First-principles data

Crystal, Symmetry, System, observed, Functional, Remark, Result
YNbN2, "P63/mmc, No. 194", -, -, HSE06 + SOC, -, undoped electrical conductivity over relaxation time at room temperature 0.0023 ×10¹⁸ per Ω m s; undoped electrical conductivity over relaxation time at 600 K 0.18 ×10¹⁸ per Ω m s; undoped electrical conductivity over relaxation time at 900 K 0.95 ×10¹⁸ per Ω m s
As4S7, "P-1, No. 2", -, -, r2SCAN+D3(BJ), doubtful, orientationally averaged effective hole mass (harmonic average) 0.472 m0
CsW3Br3Cl4, "P-31c, No. 163", at 300 K, -, r2SCAN+U+rVV10, -, 50% thermal conductivity accumulation frequency at 100 nm grain size 16 cm-1; 90% thermal conductivity accumulation frequency at 100 nm grain size 36 cm-1
SrMgCr2O8, P-3m1, holes, -, HSE06 + SOC, -, thermoelectric power at 600 K and a carrier density of 1e+18 cm⁻³ 704 μV K⁻¹; thermoelectric power at 600 K and a carrier density of 1e+19 cm⁻³ 506 μV K⁻¹; thermoelectric power at 600 K and a carrier density of 1e+20 cm⁻³ 308 μV K⁻¹; thermoelectric power at 600 K and a carrier density of 1e+21 cm⁻³ 127 μV K⁻¹
Ti3Ni2Pd, "P4/mmm, No. 123", -, -, DFT (r2SCAN), -, magnetic moment per atom 0.0 μ_B/atom
CuAu-type In0.5Ga0.5As, -, "S_As–V_In complex, an ordered alloy", -, hybrid DFT (HSE06), shallow levels aren't counted, highest stable charge state 0 e; most negative thermodynamically stable charge state -2 e
LiSmEuS3, "C2/m, No. 12", -, -, DFT (r2SCAN), -, nearest-neighbour bond length d(Li–S) 2.48 Å; nearest-neighbour bond length d(Sm–S) 2.75 Å; nearest-neighbour bond length d(Eu–S) 2.97 Å
SrEuI2F2, P4mm, -, -, r2SCAN+rVV10, -, F 2p orbital occupancy per atom 5.7; occupied F 2p band center relative to the valence band maximum -7.49 eV
Ba2SiTe4, "Pnma, No. 62", -, -, r2SCAN+rVV10, -, nearest-neighbour bond length d(Si–Te) 2.48 Å; nearest-neighbour bond length d(Ba–Te) 3.42 Å
Nb5Sn, "Cmmm, No. 65", -, -, PET-MAD-S 1.6 (machine-learned potential), -, volume per atom 19 Å³/atom
UB12H12, "P31c, No. 159", -, -, r2SCAN shifted to the HSE06 gap, -, "theoretical onset energy in excess of the band gap E_g 0.07 eV; absorption threshold for vertical transitions at α = 10 μm⁻¹ 1.58 eV; α_direct at λ = 589 nm 22 per μm; ideal solar cell efficiency η (thickness L = 0.5 μm, direct absorption) 29.5 %"
DyTiO3Cl, "C2/m, No. 12", conduction electrons, -, hybrid DFT (HSE06), "The electrons are so heavy that they may hop rather than move in bands, which the calculation assumes", thermoelectric power at room temperature and a carrier density of 1e+18 cm⁻³ -721 μV K⁻¹; thermoelectric power at room temperature and a carrier density of 1e+19 cm⁻³ -522 μV K⁻¹; thermoelectric power at room temperature and a carrier density of 1e+20 cm⁻³ -324 μV K⁻¹; thermoelectric power at room temperature and a carrier density of 1e+21 cm⁻³ -130 μV K⁻¹
Rh3PdGa2, "Pmc21, No. 26", -, -, DFT (r2SCAN), -, ⟨V_Bader⟩(Rh) 15.6 Å³; ⟨V_Bader⟩(Pd) 15.2 Å³; ⟨V_Bader⟩(Ga) 10.8 Å³
Pt2AuS4, "P2/m, No. 10", at 300 K, -, DFT (r2SCAN), -, a-axis lattice thermal conductivity 1.7 W/(m·K); b-axis lattice thermal conductivity 1.5 W/(m·K); lattice thermal conductivity along [001] 1.3 W/(m·K)
PdPt7Bi2Sb2, "I4/mmm, No. 139", -, -, DFT (r2SCAN), -, ⟨V_Bader⟩(Pd) 14.1 Å³; ⟨V_Bader⟩(Pt) 20.2 Å³; ⟨V_Bader⟩(Bi) 24.2 Å³; ⟨V_Bader⟩(Sb) 23.3 Å³
YIr2Ge2, I4/mmm, -, -, DFT (r2SCAN), -, elastic tensor component C11 278 GPa; elastic tensor component C12 126 GPa; elastic tensor component C13 105 GPa; elastic tensor component C33 270 GPa; elastic tensor component C44 79.3 GPa; elastic tensor component C66 116 GPa
SrAu4Ga4, P42/nmc, -, -, DFT (r2SCAN), -, "ε″ (interband, 0.5 eV) 100; ε″ (interband, 0.75 eV) 74; ε″ (interband, 1 eV) 47; ε″ (interband, 1.25 eV) 33; ε″ (interband, 1.5 eV) 25; ε″ (interband, 2 eV) 20"
RbInTe2, "I4/mcm, No. 140", conduction electrons, -, HSE06 + SOC, -, highest power factor normalised by the relaxation time at room temperature 11 ×10¹⁰ W/(m K² s); highest power factor normalised by the relaxation time at 600 K 27 ×10¹⁰ W/(m K² s); highest power factor normalised by the relaxation time at 900 K 43 ×10¹⁰ W/(m K² s)
C18H18N2O6, "P-1, No. 2", -, -, hybrid DFT (HSE06), -, theoretical E_g 4.0 eV
WNi3, "P63/mmc, No. 194", -, -, DFT (PBEsol), -, volume per atom 12 Å³/atom
WTa2Mo6, P-31m, -, -, DFT (r2SCAN), -, density of states within about 0.2 eV of the Fermi energy 0.450 states/eV per atom
stannite Cu2ZnGeSe4, I-42m, -, "density 5.5 g/cm³ (tetragonal stannite, observed)", DFT (r2SCAN), -, hull distance 8 meV atom⁻¹; energy of cohesion 3.34 eV/atom; crystallographic density D_x 5.54 g/cm3
Ba6Zn2In, "Immm, No. 71", -, -, DFT (r2SCAN), -, E_f -0.2 eV/atom
SrIn2Si2O8, P21/c, -, -, DFT (r2SCAN), -, hull distance 72 meV atom⁻¹; energy of cohesion 5.58 eV/atom; crystallographic density D_x 4.25 g/cm3
Lu2CoNi3, "R-3m, No. 166", -, -, hybrid DFT (HSE06), -, second-order elastic constant C13 107.0 GPa; second-order elastic constant C33 195.4 GPa; second-order elastic constant C44 32.28 GPa; highest spin moment of any atom 1.843 Bohr magnetons; Poisson's ratio ν_H in the Hill approximation 0.382; longitudinal acoustic velocity (polycrystalline average) 3.434 km/s
In4Ga3Sn, "Pc, No. 7", -, -, DFT (r2SCAN), -, average In Bader charge 0.15 e; average Ga Bader charge -0.16 e; average Sn Bader charge -0.14 e
YCuGa, "P-6m2, No. 187", -, -, DFT (r2SCAN), -, unscreened plasma energy of the conduction electrons 4.91 eV; minimum Drude plasma frequency over polarization directions 3.88 eV; lowest bulk plasmon energy 13.62 eV; LSPR quality factor −ε′/ε″ (λ = 633 nm) 0.44; solar absorptance of an opaque sample 41 %; VLT (10 nm film) 39 %
Sc2Sn, "P-62m, No. 189", -, -, the RPA on formation and cohesion (on r2SCAN's orbitals), from white Sn, ACFDT-RPA formation energy -0.53 eV/atom
Zr4NbZn3, P4/mmm, -, -, DFT (r2SCAN), -, N(E_F) 0.76 per eV per atom
P63mc GaN(10-10) on P63/mmc AgAlO2(11-20), -, -, -, r2SCAN+rVV10 with HSE06 band edges, -, valence band offset (film relative to the substrate) 0.419 eV; conduction band offset (film relative to the substrate) 0.742 eV
Sr4CaAu2O8, I4/mmm, -, -, DFT (r2SCAN), -, "ratio of bulk modulus to shear modulus 3.44; compressional wave velocity 4.55 km/s; shear-wave speed c_s 2.08 km/s; mean sound velocity v_m 2.35 km/s; Debye temperature 285 K; κ_ph,min 0.81 W/(m·K)"
TaRh2, "Pnma, No. 62", -, -, DFT (r2SCAN), -, avg. on-site spring constant k of Ta 187 N/m; avg. on-site spring constant k of Rh 158 N/m